Computed values

According to LDA, CdS2SeZn2 in I-4m2, no. 119 has a cell volume of 253.8 Å³ and a number of formula units Z of 2.
According to GGA-PBE, KNaO6P2 in R3, no. 146 has a cell volume (hexagonal axes, 30 atoms) of 344.0 Å³.